- LaPt3Al6 (P21/m): DFT (r2SCAN) density of states at the Fermi energy including spin-orbit interaction 0.36 per eV per atom, atomization energy per atom with SOC 5.05 eV/atom
- HfZrSnC (P63mc): DFT (r2SCAN) density of states at the Fermi energy including spin-orbit interaction 0.40 per eV per atom
- PtZn<sub>4</sub> (Im-3m, #229): DFT (r2SCAN) density of states at the Fermi energy including spin-orbit interaction 0.11 per eV per atom, atomization energy per atom with SOC 2.50 eV/atom
- YPt<sub>3</sub>Ge (P4mm, #99): DFT (r2SCAN) density of states at the Fermi energy including spin-orbit interaction 0.43 per eV per atom
- La3Pd2Pt2Ge4 (Immm): DFT (r2SCAN) density of states at the Fermi energy including spin-orbit interaction 0.62 per eV per atom
- ScPt<sub>3</sub> (P6<sub>3</sub>/mmc, #194): DFT (r2SCAN) density of states at the Fermi energy including spin-orbit interaction 0.73 per eV per atom, atomization energy per atom with SOC 5.91 eV/atom
- YMg5Pt (Cmcm): DFT (r2SCAN) density of states at the Fermi energy including spin-orbit interaction 0.41 per eV per atom, atomization energy per atom with SOC 2.97 eV/atom
- Cs<sub>3</sub>Hg<sub>2</sub>SnBr<sub>9</sub> (P-3m1, #164): r2SCAN+rVV10 density of states at the Fermi energy including spin-orbit interaction 0.07 per eV per atom
- Mg<sub>5</sub>Ir<sub>2</sub>Cu (Pbam, #55): DFT (r2SCAN) density of states at the Fermi energy including spin-orbit interaction 0.36 per eV per atom, atomization energy per atom with SOC 3.36 eV/atom
- Ca5Pt4 (C2/m): DFT (r2SCAN) density of states at the Fermi energy including spin-orbit interaction 0.28 per eV per atom, atomization energy per atom with SOC 4.31 eV/atom
- ZrAuIn (P6<sub>3</sub>mc, #186): DFT (r2SCAN) density of states at the Fermi energy including spin-orbit interaction 0.27 per eV per atom
- CePtAl2 (Cmcm): DFT (r2SCAN) density of states at the Fermi energy including spin-orbit interaction 0.67 per eV per atom
- TaFe<sub>2</sub>Pt (I-4m2, #119): DFT (r2SCAN) density of states at the Fermi energy including spin-orbit interaction 0.64 per eV per atom, atomization energy per atom with SOC 5.76 eV/atom
- Ca2Ag2Sn (P4/mbm): DFT (r2SCAN) density of states at the Fermi energy including spin-orbit interaction 0.38 per eV per atom
- Sr<sub>2</sub>TaIr<sub>4</sub>Ge<sub>3</sub> (P-4m2, #115): DFT (r2SCAN) density of states at the Fermi energy including spin-orbit interaction 0.47 per eV per atom
- Nb2FeAu (P4/mmm): DFT (r2SCAN) density of states at the Fermi energy including spin-orbit interaction 0.82 per eV per atom